First-principles data

Compound  Symmetry  System  experiment  Theory  Remark  Result
Pt2SnBi  Pmmn  -  -  r2SCAN  -  G-modulus 36.4 GPa; Young's modulus (Y) 99.6 GPa; negative ratio of transverse to axial strain 0.37; ρ_calc 13.8 g/cm^3; bulk modulus 126 GPa; elastic anisotropy index Aᵁ 0.84
SrCdGe  Pnma  CB electrons  -  HSE06 with spin–orbit coupling  -  maximum power factor divided by relaxation time at 900 K with a Seebeck coefficient magnitude of at least 100 μV/K 52 ×10¹⁰ W/(m K² s)
(11-20)-oriented GaAl3P3As surface  P3m1  3.9 Å thick  -  r2SCAN  -  calculated minimum direct energy gap 2.585 eV
FeCo3Ge  Cmcm  -  -  r2SCAN with spin–orbit coupling  -  hardness parameter κ 0.33; upper limit of the energy product 320 kJ/m³; spin-only magnetisation 1.53 T
Tl5InI6  C2/m  -  -  r2SCAN+rVV10  -  formation energy relative to the convex hull 27 meV/atom; cohesive energy 2.59 eV per atom; ρ_calc 6.28 g/cm^3; heat of formation with spin-orbit effects included -0.591 eV per atom
MgH2Se2O8  P21/c  -  -  HSE06  -  calculated band gap Eg 5.76 eV
Ba2CdO3  Immm  -  -  r2SCAN  -  magnetic moment 0.00 μ_B/atom
Sc6Sn2C  P-3m1  same cell size and shape as Sc6Sn2O  -  HSE06  -  calculated band gap Eg 0.00 eV
Y3RhPd2InSn2  Amm2  -  -  r2SCAN  -  DOS at the Fermi level 0.47 per eV per atom
Y4ScSe7  Cm  -  -  r2SCAN+rVV10  -  yttrium 4d density of states at the Fermi energy per eV per yttrium atom 0.24; scandium 3d density of states at the Fermi energy per eV per scandium atom 0.49; selenium 4p density of states at the Fermi energy per eV per selenium atom 0.023
Ta3Si  Pm-3m  -  Ta3Si (P42/n): formation enthalpy -37 kcal/mol (298 K)  rSCAN  doubtful: it includes the strain energy of another functional's geometry  ΔEf -0.18 eV per atom
BeCu2PbSe4  I-42m  -  -  PBEsol  -  density of electronic states g(E) within roughly 0.2 eV on either side of the Fermi level 0.384 states/eV per atom; Hill shear modulus 21.16 GPa; Young's modulus (Voigt–Reuss–Hill average) 57.26 GPa; elastic stiffness constant C11 84.95 GPa; elastic stiffness constant C12 53.71 GPa; elastic stiffness constant C13 57.31 GPa
CuMnGaTe4  P4_122  -  -  r2SCAN+rVV10  -  magnetic moment on the copper atom -0.08 μB; magnetic moment on the manganese atom 3.68 μB
K2NpSbO6  Fm-3m  -  -  HSE06  -  calculated direct gap Eg^dir 2.55 eV
(112)-oriented Ag2TaSbO6 surface  Imma  -  -  r2SCAN  may be polar  surface energy 1.11 J m-2
TiSi (titanium monosilicide)  Cmcm  (001) slab, TiSi-terminated, with TiSi beneath  -  r2SCAN  -  work function Φ 4.00 eV